| formula | space group | theory | result |
|---|---|---|---|
| CdSnGePAs | P1, no. 1 | SOGGA | cell volume V 116.0 Å³; number of atoms in the cell 5 |
| MoO₃ | P2/c, no. 13 | r2SCAN+U | cell volume V 216.2 Å³; number of atoms in the cell 16 |
| Zr₃ZnC | Pm-3m, no. 221 | HSE03 | cell volume V 91.30 Å³; number of formula units Z 1 |
| ThOI₂ | Cm, no. 8 | r2SCAN+D3(BJ) | cell volume V 231.6 Å³; number of formula units Z 2; volume per atom 28.95 Å³ |
| Mg₂Ta₃O₈ | C2/m, no. 12 | DFT (PBEsol) | cell volume V 304.5 Å³; number of atoms in the cell 26 |
| CsRbCd₂Sb₂ | P4mm, no. 99 | r2SCAN meta-GGA | cell volume V 216.4 Å³; number of formula units Z 1; volume per atom 36.06 Å³ |
| Sc₂Nb₂C₃S | P6₃/mmc, no. 194 | r2SCAN meta-GGA | cell volume V 206.7 Å³; number of formula units Z 2 |
| PoO(TeO₃) | C2/c, no. 15 | r2SCAN+rVV10 | cell volume V (48 atoms) 760.8 Å³ |